Calculated properties

HSE06+SOC run on junction between InₓGa₁₋ₓSb (x = 0.25) and In₀.₀₆₂₅Al₀.₄₃₇₅Ga₀.₅Sb on a (001) In₀.₁₂₅Al₀.₈₇₅Sb substrate finished: electron barrier from the first layer into the second layer = 0.494 eV, hole barrier from the first layer into the second layer = 0.188 eV, calculated band gap Eg of the first layer = 0.323 eV, calculated band gap Eg of the second layer = 1.00 eV
r2SCAN run on AgPt₂Mg₅ [Pbam] finished: average volume per atom = 17.2 Å³ per atom
HSE06 run on AlGaAsSb [Pmm2], -2.4% (001) biaxial strain finished: calculated energy gap = 0.79 eV
r2SCAN run on InCo₅Sc₂B₂ [P4/mbm] finished: calculated energy gap = 0.00 eV